compound, space group, measured, theory, remark, result
Na3IrB, "P4/nmm, #129", -, DFT-r2SCAN, -, density 3.55 g/cm^3; decomposition energy (negative if stable) 41 meV/atom; atomisation energy per atom 3.47 eV atom⁻¹; DOS at the Fermi level 0.29 per eV per atom
amorphous Co59B26Fe15, -, -, DFT-r2SCAN, a learned potential made the glass, density 8.01 g/cm^3
Ta2S, "P2/c, #13", -, DFT-r2SCAN, -, density 12.43 g/cm^3; decomposition energy (negative if stable) 42 meV/atom; atomisation energy per atom 6.93 eV atom⁻¹; DOS at the Fermi level 0.37 per eV per atom
ordered BeTe0.75S0.25, "Pm, #6", -, HSE06+D3, -, density 4.310 g/cm^3; mean NN distance 2.270 Å; lattice parameter a 6.571 Å; b-axis lattice constant 3.813 Å; length of lattice vector c 7.246 Å; lattice angle β of the conventional cell 106.9 °
Cu(IO3)2, P21/m, Cu(IO3)2 (phase not stated): density 5.24 g/cm³ (288 K), r²SCAN+U+rVV10, -, density 5.42 g/cm^3; decomposition energy (negative if stable) -61 meV/atom
BiScTe3, "P2_1/m, #11", -, r²SCAN+rVV10, -, density 6.42 g/cm^3; decomposition energy (negative if stable) 26 meV/atom; atomisation energy per atom 3.68 eV atom⁻¹
amorphous Co71B24Mo5, -, -, DFT-r2SCAN, a learned potential made the glass, density 8.38 g/cm^3
Ti2VC3, "Pnma, #62", -, DFT-r2SCAN, -, density 5.22 g/cm^3; decomposition energy (negative if stable) 28 meV/atom; atomisation energy per atom 6.97 eV atom⁻¹; DOS at the Fermi level 0.30 per eV per atom